Simulation summary

compound	symmetry	system	theory	remark	result	experiment
SrAgIn3	Cmcm	-	r2SCAN	-	CIELAB lightness L* 80; a* coordinate in CIELAB color space 4; b* -3; metric chroma C*ab 5	-
Ba3Ta6Si4O26	P-62m	(0001) surface, ending in 6 O over 3 Ta, from the bulk band edges	HSE06	-	surface electron affinity (EA) 4.45 eV	-
Sr3ZrO5	I4/mcm	-	r2SCAN+rVV10	-	bulk elastic modulus 75 GPa	-
Cs2Ce2USe6	C2/m	-	r2SCAN+rVV10	-	convex hull distance ΔE_hull 17 meV per atom; cohesive energy 4.83 eV/atom; mass density 5.13 g/cm^3; ΔEf with SOC -1.882 eV/atom	-
B1 AlN	-	-3.6% biaxial strain parallel to (001)	HSE06	-	calculated band gap Eg 5.99 eV	unstrained AlN (2H, P63mc): band gap 6.2 eV (direct)
KTlPtF6	P-31c	-	r2SCAN shifted to the HSE06 gap	-	RI (long-wavelength limit) 1.65; high-frequency dielectric constant ε∞ 2.74; 589 nm refractive index 1.68; Δn (long-wavelength limit) 0.025; birefringence at 589 nm 0.026; Abbe number Vd 30	-
In3PS3	Pmn21	-	r2SCAN+rVV10	-	EFG Vzz (P) -1.09 ×10²¹ V/m²; EFG asymmetry parameter η at the P site 0.50	-
DyNi10Si2	P4/nmm	-	r2SCAN	-	modulus of rigidity 83.0 GPa; elastic modulus 217 GPa; Poisson ratio 0.31; mass density 8.82 g/cm^3; bulk modulus under hydrostatic loading 186 GPa; AU 0.11	-
BeGeN2	Pna21	negative charge carriers (e⁻)	r2SCAN + spin-orbit coupling	-	thermopower S with 1e+18 carriers/cm³ at 900 K -510 μV/K; thermopower S with 1e+19 carriers/cm³ at 900 K -314 μV/K; thermopower S with 1e+20 carriers/cm³ at 900 K -140 μV/K	-
Pu2Br3F	C2/m	-	r2SCAN+U	-	onset of opposite-spin states below the top of the valence band 4.01 eV; onset of opposite-spin states above the bottom of the conduction band 0.67 eV	-
Sr2AgZn3Ge4	P-4m2	-	r2SCAN	-	mean net atomic charge of Sr from Bader analysis 1.40 e; mean net atomic charge of Ag from Bader analysis -0.33 e; mean net atomic charge of Zn from Bader analysis 0.05 e; mean net atomic charge of Ge from Bader analysis -0.65 e	-
CaLaTe2	P4/mmm	-	r2SCAN+rVV10	-	unscreened free-carrier plasma energy ħω_p 3.89 eV; minimum Drude plasma frequency over polarization directions 3.73 eV; energy of the lowest-lying plasmon 13.73 eV; solar absorptance at zero transmittance 66 %; visible transmittance T_vis at a film thickness of 10 nm 86 %; hyperbolic window width 0.00 eV	-
Ca5Al2Sb6	Pbam	mobile holes (h⁺)	HSE06 + spin-orbit coupling	-	largest ratio of power factor to scattering time at 300 K 11 ×10¹⁰ W/(m K² s); largest ratio of power factor to scattering time at 600 K 20 ×10¹⁰ W/(m K² s); largest ratio of power factor to scattering time at 900 K 25 ×10¹⁰ W/(m K² s)	-
Sc2InYN4	Cmmm	-	LDA	-	wavenumber of the lowest-lying optical phonon at the Brillouin zone centre (negative if imaginary) 121.7 cm⁻¹	-
Ba2InO3F	P4/nmm	-	r2SCAN	-	formation energy per atom -2.81 eV/atom	-
NiHfSe4	Pnma	-	r2SCAN+rVV10	-	formation energy per atom -0.79 eV/atom	-
Gd2GeB2O8	P21/c	(10-1) surface	r2SCAN	-	surface ionization energy 7.12 eV	-
ordered Cd0.75Hg0.25Te	Pmm2	-	PBEsol	without LO-TO splitting	highest phonon wavenumber at q = 0 (without LO–TO splitting) 153 cm⁻¹	-
La5AuSn3	P63/mcm	-	r2SCAN	-	electronic density of states at the Fermi level N(EF) 0.62 per eV per atom	-
BaMnAl4	Pmma	-	r2SCAN	-	EFG Vzz (Ba) -3.40 ×10²¹ V/m²; EFG asymmetry parameter η at the Ba site 0.71; abs(CQ) for Ba 19.4 MHz; position of the highest-frequency peak in the barium NQR spectrum 10.5 MHz; EFG Vzz (Mn) 4.54 ×10²¹ V/m²; EFG asymmetry parameter η at the Mn site 0.80	-
cubic Ir(100)/hexagonal ZnO(11-20) interface	-	-	r2SCAN+rVV10	this method failed a lab check: work of separation	separation work 2.12 J/m2	-
ordered MgSe0.75S0.25	Pm-3m	mobile holes (h⁺)	r2SCAN + spin-orbit coupling	-	maximum power factor per unit relaxation time (PF/τ) for Seebeck magnitudes ≥ 100 μV/K at 300 K 12 ×10¹⁰ W/(m K² s)	-
RhAl3	Pm-3n	-	LDA	-	formation energy per atom -0.60 eV/atom	-
La2AgAu	Pmc21	-	r2SCAN	-	stiffness coefficient c44 12.1 GPa; stiffness coefficient c55 22.5 GPa; stiffness coefficient c66 20.6 GPa	-